DFT results

[r2SCAN+SOC] Ba₂Nb₅O₉ in #123, Ta-for-Nb substitution (5-fold site), sublattice concentration 1/10: density of states within about 0.4 eV of the Fermi energy = 0.176 states/eV per atom
[DFT (r2SCAN)] RhCu5 in Cmmm: calculated VBM–CBM gap = 0.00 eV
[DFT (r2SCAN)] Ti3Rh in Cmcm: density of states within about 0.2 eV of the Fermi energy = 0.840 states/eV per atom, G_Hill = 64.81 GPa, isotropic Young's modulus in the Voigt–Reuss–Hill (VRH) scheme = 170.4 GPa, polycrystalline Poisson's ratio ν (Hill average) = 0.315, longitudinal sound velocity v_l (polycrystalline) = 6.046 km/s, transverse sound velocity v_t of the polycrystalline aggregate = 3.144 km/s
[DFT (r2SCAN)] CuRhSiS₄ in #74: one-dimensional rms displacement of Cu atoms at 298 K = 0.092 angstrom, one-dimensional rms displacement of Rh atoms at 298 K = 0.057 angstrom, one-dimensional rms displacement of Si atoms at 298 K = 0.071 angstrom, one-dimensional rms displacement of S atoms at 298 K = 0.067 angstrom
[DFT (r2SCAN)] Pt₂Ge in #139: calculated VBM–CBM gap = 0.00 eV
[r2SCAN with HSE06 band edges] GaAlP₂ in #160, P on the Al site: emission FWHM at 300 K for hole capture in charge state +1 = 0.32 eV
[DFT (r2SCAN)] ErCo₂Si₂ in #139, neutral Er monovacancy, Er-rich chemical potentials: formation energy E_f = 4.75 eV
[r2SCAN+rVV10] C₃H₅N₃S in #14: incompressibility = 11 GPa
[DFT (r2SCAN)] LuFeC₂ in #38: density ρ = 9.16 g/cm3
[r2SCAN with HSE06 band edges] hexagonal chromium disilicide, Al-for-Si substitution, at the defect's most favorable μ limit (remark: further charges may be stable): formation energy at the VBM for charge state -1 = 0.38 eV
[r2SCAN+rVV10] 2H-tungsten(IV) sulfide(0001) surface in #194, S-terminated, with W beneath: cleavage energy = 22.4 meV/Å^2, direction-averaged surface stress (tensile positive) = 0.1 N/m
[DFT (r2SCAN)] strontium niobium oxynitride in #46: energy above the convex hull = 0.0 meV per atom, cohesive energy = 6.29 eV/atom, density ρ = 5.59 g/cm3
[DFT (r2SCAN)] hexagonal lanthanum oxysulphide, calculated at 300 K: median mean free path Λ of thermal energy carriers = 74 nm, median group speed of heat-conducting phonon modes = 2.8 km/s, median phonon scattering time for heat-carrying modes = 25 ps
[r2SCAN with HSE06 band edges] Ge7Si9 in Pm, B on Ge's site, site 1b at 0.38 0.5 1.0: acceptor level (0/-1) above E_v = 0.02 eV, acceptor level (0/-1) below E_c = 0.97 eV
[r2SCAN+rVV10 shifted to the HSE06 gap] BeGeSb₂ in #122: zero-frequency electronic refractive index = 3.64, ε_inf = 13.2, refractive index n (λ = 589 nm) = 4.57, static electronic birefringence = 0.077, refractive-index anisotropy at 589 nm = 0.444, energy at which direct absorption first reaches 1 per micrometre = 1.70 eV
[r2SCAN+rVV10] Sr₄Ni₃Bi₈ in #115: real part of the relative permittivity at 633 nm = -5.8, ε″(633 nm) = 6.6
[HSE06 + spin-orbit coupling] In₀.₁₈₇₅Al₀.₇₅Ga₀.₀₆₂₅Sb/In₀.₅₆₂₅Ga₀.₄₃₇₅As heterojunction grown on In₀.₈₇₅Al₀.₁₂₅As(001): CBO (In₀.₅₆₂₅Ga₀.₄₃₇₅As relative to In₀.₁₈₇₅Al₀.₇₅Ga₀.₀₆₂₅Sb) = -1.169 eV, VBO (In₀.₁₈₇₅Al₀.₇₅Ga₀.₀₆₂₅Sb relative to In₀.₅₆₂₅Ga₀.₄₃₇₅As) = 0.333 eV, calculated band gap E_g of In₀.₁₈₇₅Al₀.₇₅Ga₀.₀₆₂₅Sb = 1.165 eV, calculated band gap E_g of In₀.₅₆₂₅Ga₀.₄₃₇₅As = 0.329 eV
[r2SCAN+SOC] Ba₄Au₃Al in #25, neutral Ba monovacancy (site 3 of 4), 32-atom simulation cell: density of states within about 0.4 eV of the Fermi energy = 0.723 states/eV per atom
[DFT (r2SCAN)] Ta₃Nb₄Mo₂ in #12: imaginary dielectric function ε_2 (interband only) at 3 eV = 19, imaginary dielectric function ε_2 (interband only) at 5 eV = 21
[DFT (r2SCAN)] CePtAl₄Ge₂ in #166: average Bader volume of Ce = 22.2 Å3, average Bader volume of Pt = 39.9 Å3, average Bader volume of Al = 8.0 Å3, average Bader volume of Ge = 33.8 Å3
[hybrid DFT (HSE06)] Rb₃Er(PO₄)₂(01-11) surface in #164, terminated by half a layer of Rb, with O beneath, from the bulk band edges (remark: 4f levels left out): E_vac − E_VBM = 5.96 eV
[DFT (r2SCAN)] Zn₂Si₂SbAs₃ in #5: lattice vibrational free energy at 50 K = 37 meV per atom, lattice vibrational free energy at 100 K = 34 meV per atom, lattice vibrational free energy at 200 K = 16 meV per atom, lattice vibrational free energy at 298 K = -11 meV per atom, lattice vibrational free energy at 600 K = -137 meV per atom, lattice vibrational free energy at 1000 K = -362 meV per atom
[r2SCAN with HSE06 band edges] FeSi₄As₄ in #1, Si monovacancy, Wyckoff 1a (0.24, 0.35, 0.44), at the chemical potential limit that most favors the defect (remark: further charges may be stable): formation energy at the VBM for charge state -2 = 4.21 eV, formation energy at the VBM for charge state -3 = 5.73 eV, formation energy at the VBM for charge state -4 = 7.55 eV
[DFT (r2SCAN)] CuNiS₂ in #122: optical reflectivity R at 450 nm = 27 %, optical reflectivity R at 550 nm = 63 %, optical reflectivity R at 633 nm = 73 %, optical reflectivity R at 650 nm = 74 %
[PET-OMat-S (machine-learned potential)] CoAuInSb in P-1: incompressibility = 90 GPa
[HSE06 + spin-orbit coupling] CuInGeSe₄ in #82, free carriers (electrons): maximum PF/τ at 300 K = 4.4 ×10¹⁰ W/(m K² s), maximum PF/τ at 600 K = 16 ×10¹⁰ W/(m K² s), maximum PF/τ at 900 K = 29 ×10¹⁰ W/(m K² s)
[r2SCAN+rVV10] ScFeO₃ in #99: conduction-band effective mass = 4.01 m0
[r2SCAN+rVV10] Pb₂SCl₂ in #164: calculated VBM–CBM gap = 1.93 eV
[DFT (PBEsol)] brannerite-type copper(II) metavanadate in #12 (remark: doubtful: the cells may differ in a second way, such as a distortion that only some of them made, so their differences needn't come from the stated change): lowest zone-centre optic mode frequency (negative when imaginary) = 89.82 cm⁻¹
[r2SCAN+rVV10] NaMgIn2Br5 in Cmc21: energy above the convex hull = 67 meV per atom, cohesive energy = 2.97 eV/atom, density ρ = 4.13 g/cm3
[r2SCAN+D3(BJ)] Sb₂Se₂Te in #160, Si-for-Te substitution, Si doping level: 14.3%: unit cell dimension a = 4.088 angstrom, unit-cell parameter c = 29.26 angstrom, average distance from the dopant site to its 3 nearest neighbors = 2.657 angstrom, atomic volume change ΔΩ/Ω_0 = -2.121 %
[r2SCAN with HSE06 band edges] Zn₂GeSiN₄ in #4, Li-for-Zn substitution, Wyckoff 2a, (x, y, z) = (0.08, 0, 0.37), μ_i fixed by the compound's decomposition products (remark: further charges may be stable): E_form (E_F at midgap) = 0.76 eV